DFT results

orthorhombic Ni4Zr3Ge2Si2 [No. 71] by r²SCAN -> absorption cross section per particle volume (C_abs/V) for a small sphere immersed in water, 400 to 700 nm 12 μm²/μm³, absorption cross section per particle volume (C_abs/V) for a small sphere immersed in water, 700 to 1350 nm 4.5 μm²/μm³
VW2Mo2 [R-3m] by r²SCAN -> absorption cross section per particle volume (C_abs/V) for a small sphere immersed in water, 400 to 700 nm 10 μm²/μm³, absorption cross section per particle volume (C_abs/V) for a small sphere immersed in water, 700 to 1350 nm 4.1 μm²/μm³
cubic Ag2ScY [No. 225] by r²SCAN -> absorption cross section per particle volume (C_abs/V) for a small sphere immersed in water, 400 to 700 nm 32 μm²/μm³, absorption cross section per particle volume (C_abs/V) for a small sphere immersed in water, 700 to 1350 nm 8.2 μm²/μm³
tetragonal ZrScGe [No. 139] by r²SCAN -> absorption cross section per particle volume (C_abs/V) for a small sphere immersed in water, 400 to 700 nm 14 μm²/μm³, absorption cross section per particle volume (C_abs/V) for a small sphere immersed in water, 700 to 1350 nm 5.4 μm²/μm³
orthorhombic Ni13Lu4C4 [No. 65] by r²SCAN -> absorption cross section per particle volume (C_abs/V) for a small sphere immersed in water, 400 to 700 nm 18 μm²/μm³, absorption cross section per particle volume (C_abs/V) for a small sphere immersed in water, 700 to 1350 nm 5.7 μm²/μm³
hexagonal NbTiCAs [No. 186] by r²SCAN -> absorption cross section per particle volume (C_abs/V) for a small sphere immersed in water, 400 to 700 nm 13 μm²/μm³, absorption cross section per particle volume (C_abs/V) for a small sphere immersed in water, 700 to 1350 nm 4.9 μm²/μm³
monoclinic PdSr2 [No. 12] by r²SCAN+rVV10 -> absorption cross section per particle volume (C_abs/V) for a small sphere immersed in water, 400 to 700 nm 39 μm²/μm³, absorption cross section per particle volume (C_abs/V) for a small sphere immersed in water, 700 to 1350 nm 7.9 μm²/μm³
tetragonal La2SrB18 [No. 123] by r²SCAN -> absorption cross section per particle volume (C_abs/V) for a small sphere immersed in water, 400 to 700 nm 7.5 μm²/μm³, absorption cross section per particle volume (C_abs/V) for a small sphere immersed in water, 700 to 1350 nm 23 μm²/μm³
Nb3Te2 [P21/m] by r²SCAN -> absorption cross section per particle volume (C_abs/V) for a small sphere immersed in water, 400 to 700 nm 13 μm²/μm³, absorption cross section per particle volume (C_abs/V) for a small sphere immersed in water, 700 to 1350 nm 5.1 μm²/μm³
tetragonal ZnMg2Sr3 [No. 123] by r²SCAN -> absorption cross section per particle volume (C_abs/V) for a small sphere immersed in water, 400 to 700 nm 36 μm²/μm³, absorption cross section per particle volume (C_abs/V) for a small sphere immersed in water, 700 to 1350 nm 8.8 μm²/μm³
famatinite Cu3SbS4 [I-42m] by r²SCAN -> absorption cross section per particle volume (C_abs/V) for a small sphere immersed in water, 400 to 700 nm 9.4 μm²/μm³, absorption cross section per particle volume (C_abs/V) for a small sphere immersed in water, 700 to 1350 nm 7.3 μm²/μm³
Ca3Pd5Zn2 [P4/mbm] by r²SCAN -> absorption cross section per particle volume (C_abs/V) for a small sphere immersed in water, 400 to 700 nm 30 μm²/μm³, absorption cross section per particle volume (C_abs/V) for a small sphere immersed in water, 700 to 1350 nm 5.5 μm²/μm³
tetragonal Bi2FeLa4 [No. 139] by r²SCAN+rVV10 -> absorption cross section per particle volume (C_abs/V) for a small sphere immersed in water, 400 to 700 nm 13 μm²/μm³, absorption cross section per particle volume (C_abs/V) for a small sphere immersed in water, 700 to 1350 nm 7.1 μm²/μm³
monoclinic CoHf2Ge2 [No. 12] by r²SCAN -> absorption cross section per particle volume (C_abs/V) for a small sphere immersed in water, 400 to 700 nm 13 μm²/μm³, absorption cross section per particle volume (C_abs/V) for a small sphere immersed in water, 700 to 1350 nm 5.3 μm²/μm³
tetragonal Rh5Sc2GeB2 [No. 127] by r²SCAN -> absorption cross section per particle volume (C_abs/V) for a small sphere immersed in water, 400 to 700 nm 13 μm²/μm³, absorption cross section per particle volume (C_abs/V) for a small sphere immersed in water, 700 to 1350 nm 5.0 μm²/μm³
trigonal SnHf3CN [No. 164] by r²SCAN -> absorption cross section per particle volume (C_abs/V) for a small sphere immersed in water, 400 to 700 nm 15 μm²/μm³, absorption cross section per particle volume (C_abs/V) for a small sphere immersed in water, 700 to 1350 nm 4.9 μm²/μm³
TiTa6W5 [Immm] by r²SCAN -> absorption cross section per particle volume (C_abs/V) for a small sphere immersed in water, 400 to 700 nm 14 μm²/μm³, absorption cross section per particle volume (C_abs/V) for a small sphere immersed in water, 700 to 1350 nm 5.2 μm²/μm³
cubic NiSbP [No. 198] by r²SCAN -> absorption cross section per particle volume (C_abs/V) for a small sphere immersed in water, 400 to 700 nm 8.0 μm²/μm³, absorption cross section per particle volume (C_abs/V) for a small sphere immersed in water, 700 to 1350 nm 2.3 μm²/μm³
monoclinic IrPtSe4 [No. 10] by r²SCAN+rVV10 -> absorption cross section per particle volume (C_abs/V) for a small sphere immersed in water, 400 to 700 nm 13 μm²/μm³, absorption cross section per particle volume (C_abs/V) for a small sphere immersed in water, 700 to 1350 nm 6.4 μm²/μm³
rhombohedral InRuZr6 [No. 148] by r²SCAN -> absorption cross section per particle volume (C_abs/V) for a small sphere immersed in water, 400 to 700 nm 14 μm²/μm³, absorption cross section per particle volume (C_abs/V) for a small sphere immersed in water, 700 to 1350 nm 4.4 μm²/μm³
orthorhombic Sn2ZrSc3 [No. 65] by r²SCAN -> absorption cross section per particle volume (C_abs/V) for a small sphere immersed in water, 400 to 700 nm 16 μm²/μm³, absorption cross section per particle volume (C_abs/V) for a small sphere immersed in water, 700 to 1350 nm 5.5 μm²/μm³
Y3RhZn2 [Cmmm] by r²SCAN -> absorption cross section per particle volume (C_abs/V) for a small sphere immersed in water, 400 to 700 nm 21 μm²/μm³, absorption cross section per particle volume (C_abs/V) for a small sphere immersed in water, 700 to 1350 nm 7.3 μm²/μm³
rhombohedral Y8AsTe4Se3 [No. 166] by r²SCAN+rVV10 -> absorption cross section per particle volume (C_abs/V) for a small sphere immersed in water, 400 to 700 nm 27 μm²/μm³, absorption cross section per particle volume (C_abs/V) for a small sphere immersed in water, 700 to 1350 nm 10 μm²/μm³
tetragonal In6Ir4Sr [No. 121] by r²SCAN -> absorption cross section per particle volume (C_abs/V) for a small sphere immersed in water, 400 to 700 nm 18 μm²/μm³, absorption cross section per particle volume (C_abs/V) for a small sphere immersed in water, 700 to 1350 nm 7.4 μm²/μm³
hexagonal Hf3SiC2 [No. 194] by r²SCAN -> absorption cross section per particle volume (C_abs/V) for a small sphere immersed in water, 400 to 700 nm 15 μm²/μm³, absorption cross section per particle volume (C_abs/V) for a small sphere immersed in water, 700 to 1350 nm 5.6 μm²/μm³
tetragonal Co4ScGe6 [No. 121] by r²SCAN -> absorption cross section per particle volume (C_abs/V) for a small sphere immersed in water, 400 to 700 nm 9.2 μm²/μm³, absorption cross section per particle volume (C_abs/V) for a small sphere immersed in water, 700 to 1350 nm 4.0 μm²/μm³
cubic ZnCo4Sc [No. 216] by r²SCAN -> absorption cross section per particle volume (C_abs/V) for a small sphere immersed in water, 400 to 700 nm 17 μm²/μm³, absorption cross section per particle volume (C_abs/V) for a small sphere immersed in water, 700 to 1350 nm 4.0 μm²/μm³
Fe2Rh [Cmcm] by r²SCAN -> absorption cross section per particle volume (C_abs/V) for a small sphere immersed in water, 400 to 700 nm 11 μm²/μm³, absorption cross section per particle volume (C_abs/V) for a small sphere immersed in water, 700 to 1350 nm 5.5 μm²/μm³
orthorhombic Pt3MoSi4 [No. 62] by r²SCAN -> absorption cross section per particle volume (C_abs/V) for a small sphere immersed in water, 400 to 700 nm 8.5 μm²/μm³, absorption cross section per particle volume (C_abs/V) for a small sphere immersed in water, 700 to 1350 nm 6.0 μm²/μm³
Mg2Ti5C3 [R-3m] by r²SCAN -> absorption cross section per particle volume (C_abs/V) for a small sphere immersed in water, 400 to 700 nm 15 μm²/μm³, absorption cross section per particle volume (C_abs/V) for a small sphere immersed in water, 700 to 1350 nm 7.8 μm²/μm³
orthorhombic InCd2Pd3 [No. 65] by r²SCAN -> absorption cross section per particle volume (C_abs/V) for a small sphere immersed in water, 400 to 700 nm 37 μm²/μm³, absorption cross section per particle volume (C_abs/V) for a small sphere immersed in water, 700 to 1350 nm 2.0 μm²/μm³
rhombohedral AmKSe2 [No. 166] by r²SCAN+rVV10 -> absorption cross section per particle volume (C_abs/V) for a small sphere immersed in water, 400 to 700 nm 9.0 μm²/μm³, absorption cross section per particle volume (C_abs/V) for a small sphere immersed in water, 700 to 1350 nm 2.2 μm²/μm³